{"formula": "potassium lithium zinc sulfide (KLiZnS₂)", "sg": "I4̄m2, No. 119", "xc": "PET-OMAD-S (machine-learned potential)", "cell volume V [Å³]": 198.9, "number of formula units Z": 2}
{"formula": "tin germanide (Sn₃Ge₂)", "sg": "Imma, No. 74", "xc": "HSE06", "cell volume V [Å³]": 601.7, "number of atoms in the cell": 20}
{"formula": "quadruple perovskite LuCu₃Fe₄O₁₂", "xc": "PBE", "volume of the unit cell (Z = 2) [Å³]": 382.0}
{"formula": "strontium disulfide", "sg": "I4/mcm, No. 140", "xc": "r2SCAN", "cell volume [Å³]": 288.4, "number of formula units Z": 4}
{"formula": "calcium hafnium nitride (CaHfN₂)", "sg": "R3̄m, No. 166", "xc": "r2SCAN", "unit cell volume (hexagonal axes) [Å³]": 155.6, "number of atoms in the cell": 12, "volume per atom [Å³]": 12.97}
{"formula": "MgMn₂Ni₄Al intermetallic", "sg": "P4/mmm, No. 123", "xc": "r2SCAN", "unit cell volume (Z = 1) [Å³]": 99.28}
{"formula": "SrSiTeO₆", "sg": "P312, No. 149", "xc": "r2SCAN", "cell volume (9 atoms) [Å³]": 115.6, "volume per atom [Å³]": 12.84}
{"formula": "tin tantalum vanadium sulfide (SnTaVS₆)", "sg": "P3̄1c, No. 163", "xc": "rev-vdW-DF2", "conventional cell volume (18 atoms) [Å³]": 368.0}